Q: What does r²SCAN+rVV10 give for PdSb2F12 [P-1]?
A: The elastic stiffness constant C45 is -0.9 GPa, the elastic stiffness constant C46 is -2.5 GPa and the elastic stiffness constant C56 is -2.1 GPa.